Computed values

Mg1 Na2 O4 Si1 [Pc], temperature: 600 K / r2SCAN meta-GGA / frequency below which heat is carried (50%) 65 cm-1 / frequency below which heat is carried (90%) 178 cm-1
Ag1 Cs2 Se4 Ta1 [Fddd], uniaxial strain ∥ [010]: +2% / DFT (PBEsol) / lowest optical phonon at the zone centre (negative if imaginary) 14.35 cm⁻¹ / mean electronic relative permittivity 4.531 / long-wavelength refractive index (mean over directions) 2.129
Mg1 Se2 Zn1 [Pmn2<sub>1</sub>], Zn-on-Se antisite (Zn<sub>Se</sub>), position 2a, x/a = 0, y/b = 0.43, z/c = 0.13 / DD-RSH-CAM / transition level above valence band (-1/-2) 3.72 eV / transition level below conduction band (-1/-2) 0.10 eV
MnSiO3 [R-3], +1.6% biaxial strain in the (0001) plane / PBEsol+U / largest spin moment on one atom 4.609 μB
Al2 Hf1 Nb2 [P4/mbm] / r2SCAN meta-GGA / mean Bader basin volume (Hf) 17.1 Å³ / mean Bader basin volume (Nb) 19.9 Å³ / mean Bader basin volume (Al) 15.6 Å³
H5 K1 O8 P2 [P2<sub>1</sub>/c] / r2SCAN meta-GGA / volume 11.4 Å³ per atom
B2PAs [Pmc21], -1.2% biaxial strain in the (001) plane / r²SCAN-L / energy relative to the unstrained cell 5.164 meV/atom / mean in-plane stress, positive in tension -5.330 GPa
In4 Pd4 Sr3 [I-43m] / r2SCAN meta-GGA / interband ε2 (0.5 eV) 93 / interband ε2 (0.75 eV) 89 / interband ε2 (1 eV) 42 / interband ε2 (1.25 eV) 30 / interband ε2 (1.5 eV) 13 / interband ε2 (2 eV) 6.8
Bi1 Mg1 Pd5 [P4/mmm] / r2SCAN meta-GGA / interband ε2 (0.5 eV) 26 / interband ε2 (0.75 eV) 29 / interband ε2 (1 eV) 53 / interband ε2 (1.25 eV) 34 / interband ε2 (1.5 eV) 32 / interband ε2 (2 eV) 22
Al1 Ga2 Ti3 [C2/c] / r2SCAN meta-GGA / mean interband ε2 from 800 to 2500 nm 35
Au3 Ta1 [P4/mmm] / r2SCAN meta-GGA (remark: metallic, and in good metals electrons carry most of the heat) / electronic thermal conductivity by Wiedemann Franz at 300 K 61 W/(m K) / bulk over shear modulus 4.16 / longitudinal sound speed 3.53 km/s / transverse sound speed 1.51 km/s / mean sound speed 1.70 km/s / Debye temperature 196 K / minimum lattice thermal conductivity 0.54 W/(m K)
α-Ta<sub>2</sub>C [P-3m1], biaxially strained by -4.5% in the (10-10) plane, cell otherwise fixed / MACE-MPA-0 (machine-learned potential) / energy relative to the unstrained cell 149.4 meV/atom / mean in-plane stress, positive in tension -43.48 GPa